[r²SCAN+rVV10] HgK₂BrCl₃ (R-3m, no. 166): V_zz(Br) = 32.8 ×10²¹ V/m², quadrupole asymmetry parameter for bromine = 0.00, magnitude of e²qQ/h at the Br site = 245 MHz, highest ν_NQR(Br) = 123 MHz, V_zz(Cl) = 14.2 ×10²¹ V/m², quadrupole asymmetry parameter for chlorine = 0.04
[DFT-PBEsol] GaCuTi₄C₂ (P-6m2, no. 187): lowest zone-center optical phonon frequency (negative if imaginary) = 63.98 cm^-1
[hybrid DFT (HSE06)] MgHfN2 (R-3m): theoretical band gap E_g = 2.2 eV
[PBEsol + spin-orbit coupling] alpha-Np: temperature coefficient of resistivity at 300 K = 0.35 % per K, specific electrical resistance at 77 K = 18 μΩ-cm, ρ_wire (8 nm, 300 K, best of three axes) = 100 μΩ-cm, current-weighted MFP at 300 K = 1.6 nm, Drude relaxation time at 300 K = 12 fs, Wiedemann–Franz estimate of κ_e at T = 300 K = 7.5 W/(m·K)